Computed values

Q: What does r2SCAN+rVV10 give for sodium tetrachlorozincate (Na2ZnCl4) (space group Pnma, orthorhombic)?
A: The volume of the conventional unit cell is 679.3 Å³ and the number of formula units Z is 4.